Computed values

Crystal; Space group; Theory; net magnetic moment per f.u. [μ_B]
Ba2BiF; Cmcm; DFT (r2SCAN); 0.00
KMnFeCl6; P312; r2SCAN+U+rVV10; 0.00
CaTl2Pb; P4mm; DFT (r2SCAN); 0.00
BaSr2Mn2O6(SeO3); P21; DFT (r2SCAN); 0.00